At the SevenNet-l3i5 (machine-learned potential) level, Ta3Sb in Pm-3n shows a volume of the conventional unit cell (Z = 2) of 149.1 Å³.

At the r2SCAN meta-GGA level, In2Ga4O9 in P-3c1 shows a volume of the conventional unit cell (Z = 2) of 320.1 Å³.

At the LAK level, Ti2PbSiO6 in P4mm shows a volume of the conventional unit cell of 140.8 Å³, a number of atoms in the cell of 10 and a volume per atom of 14.08 Å³.

According to HSE06 hybrid DFT, Zr3Nb3Ir2 in Pmm2 has a volume of the conventional unit cell (Z = 1) of 144.8 Å³ and a volume per atom of 18.10 Å³.

At the HSEsol level, Mo3TaHf2 in P4mm shows a volume of the conventional unit cell of 104.2 Å³ and a number of formula units Z of 1.

According to DFT-LDA, AgW2 in Fmmm has a volume of the conventional unit cell (12 atoms) of 187.7 Å³ and a volume per atom of 15.64 Å³.

According to GGA-PBEsol, InTlCl3 in R3 has a volume of the conventional unit cell (hexagonal axes) of 934.0 Å³, a number of atoms in the cell of 30 and a volume per atom of 31.13 Å³.

According to r2SCAN meta-GGA, Li2SrCdAs2 in Pmc21 has a volume of the conventional unit cell of 265.2 Å³ and a number of atoms in the cell of 12.

At the r2SCAN meta-GGA level, Cu4Ho3Ge4 in Immm shows a volume of the conventional unit cell of 378.2 Å³, a number of formula units Z of 2 and a volume per atom of 17.19 Å³.

According to rev-vdW-DF2, PtSnS2Se2 in Pm has a volume of the conventional unit cell of 132.0 Å³, a number of formula units Z of 1 and a volume per atom of 22.00 Å³.

According to GGA-PBEsol, D023-Ga3Zr has a volume of the conventional unit cell of 267.4 Å³ and a number of atoms in the cell of 16.

According to GGA-PBEsol, Ba2H2Br3Cl in Pm has a volume of the conventional unit cell (Z = 1) of 214.0 Å³.

According to rev-vdW-DF2, AlCsS2 in Ama2 has a volume of the conventional unit cell (Z = 4) of 550.5 Å³.

At the PET-MAD-S 1.6 (machine-learned potential) level, W4MoNbCN5 in Pm shows a volume of the conventional unit cell of 123.8 Å³ and a number of formula units Z of 1.

At the r2SCAN+U level, MnMgTl2F6 in Fm-3m shows a volume of the conventional unit cell (40 atoms) of 575.2 Å³ and a volume per atom of 14.38 Å³.

At the DFT-LDA level, Se in P3121 shows a volume of the conventional unit cell of 68.48 Å³ and a number of atoms in the cell of 3.